Calculated properties

WAl5 (space group P6322); r2SCAN meta-GGA; unit-cell volume 180.8 Å³; number of formula units Z 2